DFT results

Mn$_{6}$Fe$_{2}$Co (P2$_{1}$/m) | DFT-r2SCAN | plasma frequency: 1.60 eV | rms Fermi velocity: 1.67 ×10⁵ m/s | resistivity times mean free path: 35.3 ×10⁻¹⁶ Ω m² | lowest plasma frequency: 0.86 eV | highest plasma frequency: 2.40 eV | resistivity times mean free path along best axis: 17.0 ×10⁻¹⁶ Ω m²
NaAg$_{2}$Bi$_{3}$Se$_{6}$ (C2/m) | r2SCAN+rVV10 | energy above hull: 7 meV/atom | cohesive energy: 3.11 eV/atom | density: 7.43 g/cm³ | formation energy with spin-orbit coupling: -0.432 eV/atom